## Cd2SiGeAs4 (I-4)
PBEsol results
unit cell volume: 390.6 Å³
number of atoms in the cell: 16
volume per atom: 24.41 Å³